{"formula": "rock-salt YN", "sg": "Fm-3m, cubic", "xc": "DFT-r2SCAN", "average linear thermal expansion coefficient at room temperature [ppm/K]": 8.5, "mean coefficient of linear thermal expansion from 300 to 1000 K [ppm/K]": 9.4, "fully quasi-harmonic thermal expansion coefficient at room temperature [ppm/K]": 8.8, "Gruneisen constant at room temperature": 1.81, "rate of pressure rise with temperature at constant volume at room temperature [MPa/K]": 4.2, "zero-point lattice expansion ΔV/V [% of volume]": 0.56}
{"formula": "NiSi2", "sg": "Fm-3m", "xc": "DFT-r2SCAN", "average linear thermal expansion coefficient at room temperature [ppm/K]": 9.9, "mean coefficient of linear thermal expansion from 300 to 1000 K [ppm/K]": 11.1, "fully quasi-harmonic thermal expansion coefficient at room temperature [ppm/K]": 10.3, "Gruneisen constant at room temperature": 1.72, "rate of pressure rise with temperature at constant volume at room temperature [MPa/K]": 4.7, "zero-point lattice expansion ΔV/V [% of volume]": 0.72, "measured": "linear thermal expansion coefficient 12.06 10⁻⁶/K"}
{"formula": "LaNiSn2", "sg": "Cmcm", "xc": "DFT-r2SCAN", "average linear thermal expansion coefficient at room temperature [ppm/K]": 11.9, "mean coefficient of linear thermal expansion from 300 to 1000 K [ppm/K]": 12.4, "fully quasi-harmonic thermal expansion coefficient at room temperature [ppm/K]": 12.8, "electronic contribution to the CTE [ppm/K]": 0.1, "Gruneisen constant at room temperature": 1.68, "rate of pressure rise with temperature at constant volume at room temperature [MPa/K]": 2.9}